Q: What does r2SCAN+U, scaled to measurement give for CaZr(PO4)2 [I-4m2]?
A: The Mn²⁺ emission energy (r2SCAN+U) is 2.42 eV.

Task: estimate the r2SCAN+U, scaled to measurement result for orthorhombic barium magnesium oxide (BaMg2O3) [Immm].
Answer: Mn²⁺ emission energy (r2SCAN+U) 1.64 eV